r2SCAN+rVV10 run on PbBrCl3 [P21/m] finished: unit cell volume (Z = 2) = 283.1 Å³
optB88-vdW run on CuAuCdSiTe₄ [I4̄, #82] finished: unit cell volume (Z = 2) = 493.5 Å³
mBEEF run on In₂Ga₂P₃As [Cmm2, #35] finished: unit cell volume (16 atoms) = 380.6 Å³
r2SCAN+rVV10 run on SnClF2 [Cm] finished: unit cell volume (16 atoms) = 300.8 Å³
r2SCAN+rVV10 run on GeSiS [P222₁, #17] finished: unit cell volume = 415.3 Å³, number of formula units Z = 6, volume per atom = 23.07 Å³
MACE-MPA-0 (machine-learned potential) run on tetragonal YOCl [P4/nmm] finished: unit cell volume = 101.3 Å³, number of atoms in the cell = 6
DFT-r2SCAN run on Cu₂FeCrS₄ [I4̄, #82] finished: unit cell volume (Z = 2) = 289.4 Å³
MS-PBEl run on Mg₃Sc₃Pt₂ [P6̄2m, #189] finished: unit cell volume (Z = 1) = 166.0 Å³, volume per atom = 20.75 Å³